Crystal, Symmetry, Functional, Result
monoclinic C3H9ClSi, P2_1/m, r2SCAN+D3(BJ)-ATM, unit cell volume (28 atoms) 307.3 Å³; volume per atom 10.98 Å³
half-Heusler HoPtSb, -, DFT-PBE, unit cell volume 286.8 Å³; number of formula units Z 4
delta-Ni5Ga3, -, DFT-r2SCAN, unit cell volume (Z = 2) 183.9 Å³; volume per atom 11.50 Å³
In4GaN5, R-3m, DFT-r2SCAN, unit cell volume (hexagonal axes) 360.6 Å³; number of atoms in the cell 30
rhombohedral SnGe, R-3m, PET-OMat-S (machine-learned potential), unit cell volume (hexagonal axes) 364.6 Å³; number of atoms in the cell 12; volume per atom 30.39 Å³
cubic AgCu4Sn, F-43m, DFT-HSE06, unit cell volume 350.9 Å³; number of atoms in the cell 24
tetragonal ZnHgSn2As4, I-4, DFT-r2SCAN, unit cell volume 429.7 Å³; number of formula units Z 2
tetragonal CrBO4, I-4, PBEsol+U, unit cell volume (Z = 2) 144.5 Å³
monoclinic Sr2Pt2Sb, C2/c, r2SCAN+rVV10, unit cell volume 487.8 Å³; number of atoms in the cell 20
tetragonal yttrium disilicide, -, DFT-HSE06, unit cell volume (Z = 4) 229.2 Å³
B2 PdBe, Pm-3m, DFT-PBE, unit cell volume (Z = 1) 22.75 Å³
orthorhombic CrAsO4 (chromium arsenate), Imma, DFT-HSE06, unit cell volume (72 atoms) 918.7 Å³
HgCd2S2Se, P3m1, Stillinger-Weber (force field), unit cell volume (6 atoms) 155.1 Å³
tetragonal CaAu2ZnGa, I-4m2, DFT-r2SCAN, unit cell volume 201.8 Å³; number of formula units Z 2
monoclinic MgAlO(PO4), P2_1/c, DFT-r2SCAN, unit cell volume (Z = 4) 387.2 Å³
orthorhombic LiYAgP2, Pmmm, DFT-PBEsol, unit cell volume 83.50 Å³; number of atoms in the cell 5
tetragonal CoAgAl2, I-4m2, DFT-PBEsol, unit cell volume 108.8 Å³; number of formula units Z 2; volume per atom 13.60 Å³
cubic LiAl2, Fm-3m, WC, unit cell volume 217.7 Å³; number of formula units Z 4
monoclinic Ti3V2O11, C2/c, r2SCAN+U, unit cell volume 664.3 Å³; number of formula units Z 4; volume per atom 10.38 Å³
hexagonal YMn3Nb3Ge6, P6mm, DFT-PBEsol, unit cell volume (13 atoms) 209.1 Å³
orthorhombic RbBiTi2O6, Amm2, DFT (LDA), unit cell volume 240.0 Å³; number of atoms in the cell 20
orthorhombic NaMnO2 (sodium manganese dioxide), Pnma, r2SCAN+U+rVV10, unit cell volume (Z = 4) 173.4 Å³
hexagonal Y4InGaN2, P-6m2, DFT (LDA), unit cell volume 155.2 Å³; number of formula units Z 1
cubic BeWO4 (beryllium tungstate), F-43m, DFT-r2SCAN, unit cell volume 476.4 Å³; number of formula units Z 4